Calculated properties

At the DFT (r2SCAN) level, trigonal Au$_2$V$_4$C$_2$N (P$\bar{3}$m1, No. 164) (remark: the magnetic order is undecided) shows a magnetic moment per formula unit of 0.00 μB.
According to AM05, La4Cu6MnS10 (P-1) has a magnetic moment of 5.00 μB/formula unit.
According to DFT (r2SCAN), tetragonal intermetallic VCuZnAl (P4mm, No. 99) has a net magnetic moment of 0.00 μB/formula unit.
At the DFT (r2SCAN) level, WNi4Pt (F-43m) shows a total spin moment per formula unit of 1.16 μB.
According to DFT (r2SCAN), LaCoSi2 (Cmcm) has a M$_{tot}$ of 0.00 μB per formula unit.
According to r2SCAN+U, rhombohedral cesium titanium oxide Cs$_{45}$Ti$_3$O$_{28}$ (R3, No. 146) (remark: the magnetic order is undecided) has a magnetic moment of 1.00 μB/formula unit.
At the DFT (r2SCAN) level, tetragonal HfSiAs (P4/nmm, No. 129) shows a total spin moment per formula unit of 0.00 μB.
At the N12 level, CrRuFeGa (F-43m) (remark: another spin order may be lower) shows a total magnetic moment of 1.05 μB/formula unit.
According to DFT (r2SCAN), orthorhombic intermetallic La$_5$RhGa$_2$ (Pbam, No. 55) has a magnetic moment of 0.00 μB per formula unit.
At the DFT (r2SCAN) level, MnAuSi2 (P21/m) shows a net moment per formula unit of 0.00 μB.
At the DFT (r2SCAN) level, cubic cadmium zinc aluminum oxide CdZnAl$_4$O$_8$ (F$\bar{4}$3m, No. 216) shows a total magnetic moment of 0.00 μB/formula unit.
At the r2SCAN+U+rVV10 level, orthorhombic TiOCl (Pmmn, No. 59) shows a total magnetic moment per formula unit of 0.00 μB.
According to DFT-LDA, tetragonal manganese cobalt germanide Mn$_2$CoGe (P4/mmm, No. 123) has a magnetic moment of 5.32 μB/formula unit.
According to DFT (r2SCAN), triclinic lithium scandium phosphide LiScP$_8$ (P$\bar{1}$, No. 2) has a total magnetic moment per formula unit of 0.00 μB.
At the vdW-DF3-opt2 level, SnGeO2 (P21) shows a total magnetic moment per formula unit of 0.00 μB.
According to DFT (PBEsol), orthorhombic intermetallic IrBe$_3$ (Pmmn, No. 59) has a magnetic moment per formula unit of 0.00 μB.